First-principles data

formula	space group	method	result
HfSnO4	P-3m1	PBE+D3(BJ)	volume of the conventional unit cell 83.13 Å³; number of formula units Z 1; volume per atom 13.85 Å³
Tl2AgNbSe4	Fddd	r2SCAN+rVV10	volume of the conventional unit cell 1856 Å³; number of formula units Z 8
Be5Te4S	I-4	DFT (r2SCAN)	cell volume V 415.4 Å³; number of atoms in the cell 20
InI	Cmcm	DFT (PBEsol)	unit cell volume 276.8 Å³; number of formula units Z 4
antifluorite Mg2Si	-	DFT (PBEsol)	conventional cell volume (Z = 4) 252.9 Å³
IrCu7	P4/mmm	DFT (r2SCAN)	cell volume (Z = 1) 95.26 Å³
Y2ZrAs3	I4/mmm	PET-OMAD-S (machine-learned potential)	volume of the conventional unit cell 265.2 Å³; number of formula units Z 2; volume per atom 22.10 Å³
Pb2VO4	I4/mmm	DFT (r2SCAN)	conventional cell volume (14 atoms) 189.3 Å³
GdCuSb2	P4/nmm	DFT (r2SCAN)	volume of the unit cell 185.4 Å³; number of formula units Z 2; volume per atom 23.18 Å³
NbOBr2I	C2/m	HSE06+D3(BJ)	unit cell volume 533.0 Å³; number of formula units Z 4
ZrCuSiAs-type LaZnAsO	-	SevenNet-0 (machine-learned potential)	volume of the conventional unit cell (8 atoms) 154.7 Å³
Ti5Mo4Ni	P4/mmm	DFT (r2SCAN)	cell volume V (10 atoms) 152.9 Å³
V7Ni6B8	P6/m	DFT (PBE)	conventional cell volume 197.2 Å³; number of formula units Z 1; volume per atom 9.390 Å³
LiCuCl2	R-3m	DFT (r2SCAN)	unit-cell volume (hexagonal axes, Z = 3) 199.6 Å³
Ga2GeN	P63/mmc	OFR2	volume of the conventional unit cell (8 atoms) 110.3 Å³; volume per atom 13.79 Å³
CsGdZnTe3	Cmcm	vdW-DF3-opt2	volume of the unit cell 854.9 Å³; number of formula units Z 4